1. YNi5Al7 in Imm2: r²SCAN yttrium 4d occupation number per atom 2.5, occupied Y 4d band centre relative to E_F -2.61 eV, nickel 3d occupation number per atom 8.9, occupied Ni 3d band centre relative to E_F -2.15 eV, aluminum 3p occupation number per atom 2.3, occupied Al 3p band centre relative to E_F -3.83 eV